crystal, space group, functional, result
Al3ZrC3, P63/mmc, DFT (r2SCAN), unit cell volume (14 atoms) 163.4 Å³; volume per atom 11.67 Å³
Pd2SrAs2, P4/nmm, DFT (PBEsol), volume of the unit cell (Z = 2) 194.5 Å³
LaCu4Zn8, I4/mmm, DFT (r2SCAN), unit cell volume 384.8 Å³; number of atoms in the cell 26
Ga3NAs2, I-4m2, PET-OMat-S+D3(BJ) (machine-learned potential), conventional cell volume 222.3 Å³; number of formula units Z 2
Ti2CsAs2O, Pmmn, DFT (r2SCAN), volume of the conventional unit cell 335.3 Å³; number of formula units Z 2
ScCu3O3, P63/mcm, DFT (r2SCAN), volume of the unit cell 163.1 Å³; number of atoms in the cell 14
PtCs2Te2S, C2/m, r2SCAN+rVV10, conventional cell volume (24 atoms) 901.2 Å³
A15 V3Sb, Pm-3n, rSCAN, conventional cell volume 117.8 Å³; number of atoms in the cell 8
β-pentalithium aluminate, -, DFT (r2SCAN), unit cell volume (Z = 2) 184.0 Å³
SnSi3, P-4m2, DFT (r2SCAN), volume of the conventional unit cell 93.55 Å³; number of atoms in the cell 4
In4P3N, P-43m, GFN1-xTB (tight binding), unit cell volume (8 atoms) 193.8 Å³
Al2Pd2LaAg, P-3m1, DFT (r2SCAN), volume of the conventional unit cell (6 atoms) 116.9 Å³